Al2Ni4La3 in C2/m
functional: DFT (r2SCAN)
elastic constant (C44): 35.5 GPa
elastic constant (C55): 25.1 GPa
elastic constant (C66): 12.3 GPa
elastic constant (C15): -9.6 GPa
elastic constant (C25): -10.0 GPa
elastic constant (C35): 13.6 GPa

Hf2Pd2AlBi in I-42d
functional: r2SCAN with spin–orbit coupling
remark: The undoped crystal's own electrons and holes change the coefficient by 10 μV/K or more up to 10¹⁹ per cm³ at 600 K and up to 10²⁰ at 900 K, and the second set's often at heavier doping and lower temperature too. Those values, of which some even have their sign reversed, hang on the gap, and on giving electrons and holes the same relaxation time. HSE06 gives these bands a gap of 0.56 eV
undoped carriers of each sign (300 K): 6e+15 per cm³
undoped carriers of each sign (600 K): 1.6e+18 per cm³
undoped carriers of each sign (900 K): 1.5e+19 per cm³